* rammelsbergite (NiAs2): r2SCAN Vzz at the Ni nucleus 0.72 ×10²¹ V/m², quadrupole asymmetry parameter for nickel 0.38, Ni quadrupolar coupling magnitude 2.82 MHz, maximum nickel nuclear quadrupole resonance (NQR) frequency 1.44 MHz, Vzz at the As nucleus 7.03 ×10²¹ V/m², quadrupole asymmetry parameter for arsenic 0.38
* AuPdVTa (No. 99): r2SCAN Vzz at the Ta nucleus 9.59 ×10²¹ V/m², quadrupole asymmetry parameter for tantalum 0.02, Ta quadrupolar coupling magnitude 735 MHz, maximum tantalum nuclear quadrupole resonance (NQR) frequency 157 MHz, Vzz at the V nucleus 1.68 ×10²¹ V/m², quadrupole asymmetry parameter for vanadium 0.10
* Al10Ru2La (No. 63): r2SCAN Vzz at the La nucleus -0.79 ×10²¹ V/m², quadrupole asymmetry parameter for lanthanum 0.40, La quadrupolar coupling magnitude 3.92 MHz, maximum lanthanum nuclear quadrupole resonance (NQR) frequency 0.827 MHz, Vzz at the Ru nucleus 2.75 ×10²¹ V/m², quadrupole asymmetry parameter for ruthenium 0.48
* SrF3 (No. 11): r2SCAN Vzz at the Sr nucleus 2.50 ×10²¹ V/m², quadrupole asymmetry parameter for strontium 0.01, Sr quadrupolar coupling magnitude 18.4 MHz, maximum strontium nuclear quadrupole resonance (NQR) frequency 3.07 MHz
* Y4N2Te2Se (No. 12): r2SCAN Vzz at the N nucleus -1.51 ×10²¹ V/m², quadrupole asymmetry parameter for nitrogen 0.18, N quadrupolar coupling magnitude 0.748 MHz, maximum nitrogen nuclear quadrupole resonance (NQR) frequency 0.594 MHz, Vzz at the Te nucleus 1.84 ×10²¹ V/m², quadrupole asymmetry parameter for tellurium 0.18
* IrFe2Ti (No. 123): r2SCAN Vzz at the Ti nucleus 1.47 ×10²¹ V/m², quadrupole asymmetry parameter for titanium 0.00, Ti quadrupolar coupling magnitude 8.78 MHz, maximum titanium nuclear quadrupole resonance (NQR) frequency 1.88 MHz, Vzz at the Fe nucleus 1.05 ×10²¹ V/m²
* C13H10CrO5S (P-1): r²SCAN+rVV10 Vzz at the Cr nucleus 4.32 ×10²¹ V/m², quadrupole asymmetry parameter for chromium 0.49, Cr quadrupolar coupling magnitude 15.7 MHz, maximum chromium nuclear quadrupole resonance (NQR) frequency 8.14 MHz, Vzz at the S nucleus -20.7 ×10²¹ V/m², quadrupole asymmetry parameter for sulfur 0.67
* CuPd2Rh (No. 123): r2SCAN Vzz at the Cu nucleus -0.07 ×10²¹ V/m², quadrupole asymmetry parameter for copper 0.00, Cu quadrupolar coupling magnitude 0.346 MHz, maximum copper nuclear quadrupole resonance (NQR) frequency 0.173 MHz
* SnAl3Pt2Ca2 (No. 8): r2SCAN Vzz at the Sn nucleus 9.79 ×10²¹ V/m², quadrupole asymmetry parameter for tin 0.12
* Ir2Ca2Sb (No. 15): r2SCAN Vzz at the Ca nucleus 3.10 ×10²¹ V/m², quadrupole asymmetry parameter for calcium 0.98, Ca quadrupolar coupling magnitude 3.05 MHz, maximum calcium nuclear quadrupole resonance (NQR) frequency 0.587 MHz, Vzz at the Sb nucleus 8.92 ×10²¹ V/m², quadrupole asymmetry parameter for antimony 0.81
* Ni2ZrCa (No. 123): r2SCAN Vzz at the Ca nucleus -3.25 ×10²¹ V/m², quadrupole asymmetry parameter for calcium 0.00, Ca quadrupolar coupling magnitude 3.20 MHz, maximum calcium nuclear quadrupole resonance (NQR) frequency 0.686 MHz, Vzz at the Zr nucleus 7.54 ×10²¹ V/m², quadrupole asymmetry parameter for zirconium 0.00
* Pu2AcRb3Te6 (No. 12): r²SCAN+rVV10 Vzz at the Ac nucleus 8.03 ×10²¹ V/m², quadrupole asymmetry parameter for actinium 0.04
* MgAl2O4 (Pnma): r2SCAN Vzz at the Mg nucleus -1.61 ×10²¹ V/m², quadrupole asymmetry parameter for magnesium 0.36, Mg quadrupolar coupling magnitude 7.75 MHz, maximum magnesium nuclear quadrupole resonance (NQR) frequency 2.27 MHz
* YCo2Si4 (Pnma): r2SCAN Vzz at the Y nucleus 4.39 ×10²¹ V/m², quadrupole asymmetry parameter for yttrium 0.03
* GdScZn4 (P6/mmm): r2SCAN Vzz at the Gd nucleus -11.8 ×10²¹ V/m², quadrupole asymmetry parameter for gadolinium 0.00, Gd quadrupolar coupling magnitude 362 MHz, maximum gadolinium nuclear quadrupole resonance (NQR) frequency 181 MHz, Vzz at the Sc nucleus -1.25 ×10²¹ V/m², quadrupole asymmetry parameter for scandium 0.00
* Pd3Sr4Ge (No. 25): r2SCAN Vzz at the Ge nucleus 2.18 ×10²¹ V/m², quadrupole asymmetry parameter for germanium 0.89, Ge quadrupolar coupling magnitude 10.3 MHz, maximum germanium nuclear quadrupole resonance (NQR) frequency 1.60 MHz
* InPdSm (No. 189): r2SCAN Vzz at the In nucleus -4.94 ×10²¹ V/m², quadrupole asymmetry parameter for indium 0.12, In quadrupolar coupling magnitude 92.2 MHz, maximum indium nuclear quadrupole resonance (NQR) frequency 15.3 MHz
* Cd7MgO8 (No. 156): r2SCAN Vzz at the Mg nucleus 0.042 ×10²¹ V/m², quadrupole asymmetry parameter for magnesium 0.00, Mg quadrupolar coupling magnitude 0.202 MHz, maximum magnesium nuclear quadrupole resonance (NQR) frequency 0.061 MHz
* KCs2PBr6 (No. 14): r²SCAN+rVV10 Vzz at the Cs nucleus 1.96 ×10²¹ V/m², quadrupole asymmetry parameter for cesium 0.90, Cs quadrupolar coupling magnitude 0.163 MHz, maximum cesium nuclear quadrupole resonance (NQR) frequency 0.032 MHz, Vzz at the K nucleus 0.22 ×10²¹ V/m², quadrupole asymmetry parameter for potassium 0.39
* BiZnFr (No. 187): r²SCAN+rVV10 Vzz at the Bi nucleus -36.6 ×10²¹ V/m², quadrupole asymmetry parameter for bismuth 0.00, Bi quadrupolar coupling magnitude 373 MHz, maximum bismuth nuclear quadrupole resonance (NQR) frequency 62.2 MHz
* Zn2Ni3Sc2 (No. 166): r2SCAN Vzz at the Sc nucleus 3.80 ×10²¹ V/m², quadrupole asymmetry parameter for scandium 0.00, Sc quadrupolar coupling magnitude 20.2 MHz, maximum scandium nuclear quadrupole resonance (NQR) frequency 4.33 MHz, Vzz at the Zn nucleus -4.98 ×10²¹ V/m², quadrupole asymmetry parameter for zinc 0.00
* ZnRhNiZr (No. 119): r2SCAN Vzz at the Zr nucleus -0.23 ×10²¹ V/m², quadrupole asymmetry parameter for zirconium 0.00, Zr quadrupolar coupling magnitude 0.988 MHz, maximum zirconium nuclear quadrupole resonance (NQR) frequency 0.296 MHz, Vzz at the Ni nucleus -0.21 ×10²¹ V/m², quadrupole asymmetry parameter for nickel 0.00
* PdCeCsCl6 (No. 5): r²SCAN+U Vzz at the Cs nucleus -3.38 ×10²¹ V/m², quadrupole asymmetry parameter for cesium 0.87, Cs quadrupolar coupling magnitude 0.280 MHz, maximum cesium nuclear quadrupole resonance (NQR) frequency 0.055 MHz
* K4Ba2SnP4 (Cc): r²SCAN+rVV10 Vzz at the Sn nucleus -3.45 ×10²¹ V/m², quadrupole asymmetry parameter for tin 0.76